At the r²SCAN level, tetragonal MgHfZr in I4mm shows a DOS(E$_F$) (with SOC) of 0.55 per eV per atom and a cohesive energy per atom with spin-orbit coupling (SOC) of 4.43 eV atom⁻¹.

At the r²SCAN level, rhombohedral LiHF$_2$ in R$\bar{3}$m shows a single-crystal elastic constant C11 of 78.8 GPa, a single-crystal elastic constant C12 of 22.9 GPa, a single-crystal elastic constant C13 of 31.7 GPa, a single-crystal elastic constant C33 of 227 GPa, a single-crystal elastic constant C44 of 4.7 GPa and a single-crystal elastic constant C14 of 0.3 GPa.